Computed values

Li4TiGeO6 in C2/c; Boltzmann equation in r2SCAN; share of the lattice thermal conductivity that is tunnelling between modes at 300 K by the Boltzmann equation in r2SCAN 19 %; mean lattice thermal conductivity in r2SCAN at 300 K 4.2 W/(m K); ratio of the best direction's lattice thermal conductivity to the worst's at 300 K by the Boltzmann equation in r2SCAN 1.79; lattice thermal conductivity in its worst direction at 300 K by the Boltzmann equation in r2SCAN 2.83 W/(m K); mean width of the phonons, as a share of their frequency, at 300 K by the Boltzmann equation in r2SCAN 4.2 %